CoPtSi2Ge2 [No. 166] | PET-OMat-S (machine-learned potential) | unit cell volume (hexagonal axes) 281.8 Å³ | number of formula units Z 3 | volume per atom 15.66 Å³